NbMnCo2 [Fm-3m] by r2SCAN → cell volume V (16 atoms) 212.2 Å³
Cd7S4Te3 [Imm2, no. 44] by r2SCAN → conventional cell volume (Z = 2) 818.9 Å³
LaPt2Sn [R-3m, no. 166] by vdW-DF2 → volume of the unit cell (hexagonal axes) 300.7 Å³, number of formula units Z 3
KYSSe [R3m, no. 160] by MACE-MPA-0 (machine-learned potential) → volume of the unit cell (hexagonal axes, 12 atoms) 335.5 Å³
SrTaO3F [Cmc21, no. 36] by r2SCAN → unit cell volume (24 atoms) 334.6 Å³
Pa9Sc [P4/nmm, no. 129] by PBEsol → unit cell volume (Z = 2) 470.8 Å³
Cs3YIr2Te6 [C2/m] by r2SCAN → unit cell volume 812.9 Å³, number of atoms in the cell 24
Y2AgGa3 [P3m1, no. 156] by r2SCAN → volume of the unit cell (Z = 1) 125.2 Å³
CaNi2Sb2 [I4/mmm] by BEEF-vdW → unit cell volume (Z = 2) 210.7 Å³, volume per atom 21.07 Å³
Ca2Co2BSi [C2/m, no. 12] by HISS → volume of the unit cell (Z = 2) 208.8 Å³, volume per atom 17.40 Å³
CuSnPTe [R3m] by MS-PBEl → volume of the unit cell (hexagonal axes) 309.7 Å³, number of atoms in the cell 12, volume per atom 25.81 Å³
Sr2ZrSnO6 [P4/mcc, no. 124] by r2SCAN → unit cell volume (Z = 2) 273.0 Å³, volume per atom 13.65 Å³
ScCl3 [R-3, no. 148] by PET-MAD (a learned potential that was trained on r²SCAN), at its own relaxed structure and not DFT's → unit cell volume (hexagonal axes, 24 atoms) 651.6 Å³
La3AuZn2 [P4/mmm, no. 123] by PBEsol → conventional cell volume (Z = 1) 151.8 Å³
DySF [P4/nmm] by r²SCAN+rVV10 → cell volume (6 atoms) 95.22 Å³
TiBN2 [P21, no. 4] by r2SCAN → unit-cell volume 423.4 Å³, number of atoms in the cell 48
K3BiS3 [P213, no. 198] by PBEsol → unit cell volume (Z = 4) 821.5 Å³
Rb5H4Cl [P4/m, no. 83] by r²SCAN+rVV10 → volume of the unit cell (10 atoms) 241.1 Å³
BaY2H7 [I4/mmm, no. 139] by r2SCAN → volume of the unit cell 252.2 Å³, number of atoms in the cell 20
Cu2GeS3 [Imm2, no. 44] by PBEsol → unit cell volume 215.4 Å³, number of atoms in the cell 12, volume per atom 17.95 Å³
CsPr2LuI2O12 [P-3, no. 147] by r²SCAN0 → unit cell volume 293.0 Å³, number of atoms in the cell 18
K2ThGeTe4 [P2/m, no. 10] by r²SCAN+rVV10 → unit cell volume (8 atoms) 283.5 Å³
Sc2Mg3Ge [Pm, no. 6] by r2SCAN → volume of the unit cell 125.9 Å³, number of atoms in the cell 6
Hf2MoAg [P4/mmm, no. 123] by TM → unit cell volume (Z = 1) 74.33 Å³, volume per atom 18.58 Å³
CsMgCuSe2 [Cmme, no. 67] by MACE-MPA-0 (machine-learned potential) → unit cell volume 612.3 Å³, number of atoms in the cell 20
PtNiSTe [R3m, no. 160] by rev-vdW-DF2 → unit cell volume (hexagonal axes) 235.7 Å³, number of atoms in the cell 12
FeAl2 [Fddd] by LDA → cell volume V (Z = 8) 293.3 Å³
ordered ZrTe0.5Se0.5 [Amm2, no. 38] by HSE06 → conventional cell volume (24 atoms) 519.1 Å³, volume per atom 21.63 Å³
ZrSn2O6 [Pca21, no. 29] by r2SCAN → cell volume V (Z = 4) 434.9 Å³
Cu2HgSnSe3S [Cm] by PBEsol → unit cell volume (16 atoms) 374.2 Å³
HgZn7S6Se2 [P3m1, no. 156] by r²SCAN-L → unit cell volume (16 atoms) 338.9 Å³
Hf4IrNi2Zn [R-3m] by MACE-MPA-0 (machine-learned potential) → unit-cell volume (hexagonal axes, Z = 3) 415.8 Å³